Simulation summary

amorphous Al49B39Si12 oxynitride with 35% N; r²SCAN+rVV10 (remark: a learned potential made the glass); Born effective charge averaged over Al atoms 2.82 e; Born effective charge averaged over B atoms 2.07 e; Born effective charge averaged over N atoms -2.10 e; Born effective charge averaged over O atoms -1.85 e; Born effective charge averaged over Si atoms 3.17 e
amorphous As28Ga12Ge11Se49; r²SCAN+rVV10 (remark: a learned potential made the glass); Born effective charge averaged over As atoms 0.73 e; Born effective charge averaged over Ga atoms 2.60 e; Born effective charge averaged over Ge atoms 2.42 e; Born effective charge averaged over Se atoms -1.61 e
amorphous Si69Al31 oxynitride with 50% N; r²SCAN+rVV10 (remark: a learned potential made the glass); Born effective charge averaged over Al atoms 2.81 e; Born effective charge averaged over N atoms -2.27 e; Born effective charge averaged over O atoms -1.92 e; Born effective charge averaged over Si atoms 3.22 e
glassy Hf0.57Al0.31Ti0.06Zr0.06O1.845; r²SCAN+rVV10 (remark: a learned potential made the glass); Born effective charge averaged over Al atoms 2.99 e; Born effective charge averaged over Hf atoms 4.91 e; Born effective charge averaged over O atoms -2.34 e; Born effective charge averaged over Ti atoms 4.56 e; Born effective charge averaged over Zr atoms 4.99 e